Computed values

| formula | space group | method | remark | result |
|---|---|---|---|---|
| defect chalcopyrite HgGa2Se4 | I-4 | HSEsol | - | unit-cell volume 352.5 Å³; number of formula units Z 2 |
| Y$_3$CuSnS$_7$ | P6$_3$ | r²SCANh | - | cell volume 512.2 Å³; number of formula units Z 2 |
| ruthenium monosilicide (RuSi) | P2$_1$/c | HSE06 | - | volume of the unit cell (8 atoms) 102.0 Å³ |
| AgCuInGaTe$_4$ | I-4 | HSE06+D3 | - | conventional cell volume (16 atoms) 465.4 Å³ |
| silica (SiO$_2$) | P6$_2$22 | rigid-ion Morse (force field) | - | unit cell volume (Z = 3) 124.6 Å³ |
| gallium dibromide (GaBr$_2$) | C2/m | PBEsol+D4 | doubtful: it relaxed to a cell whose proportions differ from the given one's by over 8% | unit-cell volume (12 atoms) 356.7 Å³ |
| ScNi2Ge | Fm-3m | r2SCAN | - | unit cell volume (Z = 4) 212.8 Å³ |
| Fe$_5$PbAl$_4$ | P4/mmm | PBEsol | - | cell volume (Z = 1) 129.9 Å³; volume per atom 12.99 Å³ |
| MgAu$_5$P | P4/mmm | MS-B86bl | - | conventional cell volume (7 atoms) 122.0 Å³; volume per atom 17.43 Å³ |
| silver bismuth sulfide (AgBiS$_2$) | R-3m | PBEsol | - | volume of the unit cell (hexagonal axes) 254.7 Å³; number of atoms in the cell 12 |
| TaRu5Al4 | P4/mmm | HSE06 | - | volume of the conventional unit cell 137.1 Å³; number of atoms in the cell 10; volume per atom 13.71 Å³ |
| CaTe3 | Aea2 | MACE-MPA-0 (machine-learned potential) | - | unit cell volume 552.6 Å³; number of formula units Z 4 |
| As$_4$S$_3$Te$_3$ | C2/m | LDA | - | conventional cell volume 476.3 Å³; number of formula units Z 2; volume per atom 23.82 Å³ |
| Al$_2$Ge$_2$O$_7$ | C2/c | r2SCAN | - | conventional cell volume 505.1 Å³; number of atoms in the cell 44 |
| Al$_3$SbSe$_4$ | C2/m | r²SCAN+rVV10 | - | cell volume 892.5 Å³; number of atoms in the cell 32 |
| WRu$_8$ | I4/mmm | BEEF-vdW | - | volume of the conventional unit cell (Z = 2) 256.1 Å³ |